{"compound": "MgCd3Hg2S6", "space_group": "P3m1", "method": "N12", "enthalpy of formation [eV per atom]": -0.51}
{"compound": "Ta5P6", "space_group": "P63/mcm", "system": "(11-24) surface", "method": "r2SCAN meta-GGA", "surface energy γ [J/m^2]": 1.13}
{"compound": "Na2Lu2B2TeO10", "space_group": "#14", "method": "HSE06 hybrid DFT", "calculated minimum direct band gap [eV]": 5.08, "calculated band gap in the presence of spin-orbit coupling [eV]": 5.02, "calculated minimum direct band gap with spin-orbit coupling [eV]": 5.08}
{"compound": "BaAu5", "space_group": "R32", "method": "r2SCAN meta-GGA", "mean Bader charge on barium atoms [e]": 1.38, "mean Bader charge on gold atoms [e]": -0.28}
{"compound": "substitutional Sb on the As or P site at the In0.5Ga0.5P/GaAs(001) heterointerface", "system": "1.56·10¹⁴ at./cm²", "method": "r2SCAN meta-GGA", "relative energy (As site in bulk-like GaAs vs. main interface site) [eV]": 0.00, "energy change on moving the impurity from the main interface site to the As site in the 7th atomic layer of GaAs [eV]": 0.00, "energy difference (As site in the 3rd atomic plane of GaAs minus main interface site) [eV]": 0.00, "energy on the As site in the first atomic layer of GaAs relative to the main interface site [eV]": 0.06, "substitutional impurity energy on the phosphorus site in the second atomic plane of In0.5Ga0.5P, referenced to the principal interface site [eV]": 0.12, "relative energy (P site in bulk-like In0.5Ga0.5P vs. main interface site) [eV]": 0.14}
{"compound": "Y2SnTe", "space_group": "#123", "method": "HSE06 hybrid DFT", "calculated band gap E_g [eV]": 0.00}
{"compound": "IrSbS", "space_group": "#29", "system": "holes", "method": "HSE06 + SOC", "thermopower at room temperature for a doping level of 1e+18 cm⁻³ [μV K⁻¹]": 617, "thermopower at room temperature for a doping level of 1e+19 cm⁻³ [μV K⁻¹]": 420, "thermopower at room temperature for a doping level of 1e+20 cm⁻³ [μV K⁻¹]": 235, "thermopower at room temperature for a doping level of 1e+21 cm⁻³ [μV K⁻¹]": 86}
{"compound": "orthorhombic BWO", "space_group": "#29", "system": "r²SCAN-relaxed geometry", "method": "G₀W₀@r²SCAN", "calculated band gap E_g [eV]": 3.73}
{"compound": "AgPb2Cl5", "space_group": "#15", "method": "r²SCAN+rVV10 shifted to the HSE06 gap", "refractive index n_b at 589 nm": 2.17, "index of refraction at 30° to the a-axis for a wavelength of 589 nm": 2.21, "n(589 nm) at 24° from c": 2.24}
{"compound": "K6B2SbAsP2", "space_group": "#1", "method": "TASK", "average electron effective mass [m₀]": 1.05}
{"compound": "Ni5O6", "space_group": "C2/m", "method": "r²SCAN+U", "elastic constant C11 [GPa]": 269, "elastic constant C12 [GPa]": 94.2, "elastic constant C13 [GPa]": 102, "elastic constant C22 [GPa]": 324, "elastic constant C23 [GPa]": 114, "elastic constant C33 [GPa]": 284}
{"compound": "TlY2Sc6Se3S9", "space_group": "#164", "method": "r2SCAN meta-GGA", "V/N [Å^3/atom]": 26.2}
{"compound": "NaLi2SiF8", "space_group": "#10", "method": "r2SCAN meta-GGA", "V/N [Å^3/atom]": 10.6}
{"compound": "MnMo6Te6", "space_group": "C2/m", "method": "r²SCAN+rVV10", "spin polarization of the current [%]": -24}
{"compound": "KDyS2", "space_group": "#166", "method": "r2SCAN meta-GGA", "enthalpy of formation [eV per atom]": -2.19}
{"compound": "Mg5STe2Se2", "space_group": "Cm", "method": "TASK", "hole effective mass m_h* harmonically averaged over directions [m₀]": 0.692}
{"compound": "LaMg7Cu5", "space_group": "#44", "method": "r2SCAN meta-GGA", "bare Drude plasma energy [eV]": 3.77, "lowest principal unscreened plasma frequency [eV]": 3.54, "lowest plasmon energy ħω_pl [eV]": 11.31, "plasmonic FOM (−Re ε/Im ε) at 633 nm": 0.83, "solar-weighted absorptance of an optically thick sample [%]": 26, "visible light transmittance of a 10 nm film [%]": 29}
{"compound": "CuHgPaTe3", "space_group": "P21/m", "method": "r²SCAN+rVV10", "electron DOS effective mass [m₀]": 14, "conduction-band effective DOS at room temperature [cm^-3]": 1.4e+21, "energy difference between the first and second conduction bands [eV]": 0.00, "effective mass of a hole (m*_h) [m₀]": 1.9, "m_dh* [m₀]": 5.9, "effective density of states for holes at room temperature [cm^-3]": 3.6e+20}
{"compound": "MoZn3", "space_group": "Pmm2", "system": "on the lattice of MoPd3", "method": "HSE06 hybrid DFT", "mean density of states in a window of roughly ±0.2 eV centred on E_F [states/eV per atom]": 0.263, "mean magnitude of the group velocity on the Fermi surface [10⁵ m/s]": 4.663}
{"compound": "AgAlGeS4", "space_group": "I-4", "method": "r2SCAN meta-GGA", "modulus of elasticity in shear [GPa]": 18.4, "E-modulus [GPa]": 47.9, "lateral contraction ratio ν": 0.30, "mass density [g cm⁻³]": 3.50, "bulk modulus under hydrostatic loading [GPa]": 40.1, "universal anisotropy index A^U": 1.2}
{"compound": "BaMgBiF(100) slab", "space_group": "#129", "system": "terminated by BaMgBiF over BaMgBiF, from the bulk band edges", "method": "r²SCAN+rVV10", "surface IP [eV]": 3.63}
{"compound": "TiZnAl", "space_group": "#187", "system": "lattice fixed to that of TiZnGa", "method": "DFT-LDA", "lowest optical phonon frequency at Γ (imaginary shown as negative) [1/cm]": 115.0}
{"compound": "AgInP2Se6", "space_group": "#163", "system": "2D form, 2 ML", "method": "mBEEF", "surface electron affinity [eV]": 4.54}
{"compound": "Fe5Si3", "space_group": "#65", "method": "r2SCAN meta-GGA", "3d orbital population per Fe atom (occupied states)": 7.1, "Fe 3d-band center vs. E_F (occupied states) [eV]": -2.44, "3p orbital population per Si atom (occupied states)": 2.9, "Si 3p-band center vs. E_F (occupied states) [eV]": -5.35}
{"compound": "Ti3NbMoGe3", "space_group": "#99", "method": "SevenNet-l3i5 (machine-learned potential)", "remark": "doubtful: it relaxed to a cell whose proportions differ from the given one's by over 8%", "incompressibility [GPa]": 106}
{"compound": "Na3(CO3)Cl", "space_group": "#167", "method": "r2SCAN meta-GGA", "electron effective mass in the ab plane [m₀]": 0.51, "effective electron mass in the c direction [m₀]": 0.59}
{"compound": "LiHoO2", "space_group": "P21/c", "method": "r2SCAN meta-GGA", "5d orbital population per Ho atom (occupied states)": 1.3, "occupied Ho 5d band center relative to the valence band maximum [eV]": -2.05, "2p orbital population per O atom (occupied states)": 5.0, "occupied O 2p band center relative to the valence band maximum [eV]": -1.44}
{"compound": "Y2Zr3Si4", "space_group": "#14", "method": "r2SCAN meta-GGA", "4d orbital population per Y atom (occupied states)": 2.2, "Y 4d-band center vs. E_F (occupied states) [eV]": -2.06, "4d orbital population per Zr atom (occupied states)": 3.1, "Zr 4d-band center vs. E_F (occupied states) [eV]": -1.76, "3p orbital population per Si atom (occupied states)": 3.0, "Si 3p-band center vs. E_F (occupied states) [eV]": -2.61}
{"compound": "AgZnGaTe3", "space_group": "#8", "method": "HSE06 hybrid DFT", "calculated band gap E_g [eV]": 0.98}
{"compound": "Sc2RuAl4Ge2", "space_group": "I4/mmm", "method": "r2SCAN meta-GGA", "Fermi-level density of states [per eV per atom]": 0.41}
{"compound": "Zr3Ru2Si4", "space_group": "#12", "method": "r2SCAN meta-GGA", "reflectance at a wavelength of 450 nm [%]": 48, "reflectance at a wavelength of 550 nm [%]": 50, "reflectance at a wavelength of 633 nm [%]": 52, "reflectance at a wavelength of 650 nm [%]": 53}
{"compound": "Sc2SeS2", "space_group": "#71", "system": "absolute temperature 300 K", "method": "r2SCAN meta-GGA", "lattice thermal conductivity along the a axis [W/m·K]": 13, "b-direction phonon thermal conductivity k_ph [W/m·K]": 9.8, "lattice part of the thermal conductivity along c [W/m·K]": 7.7}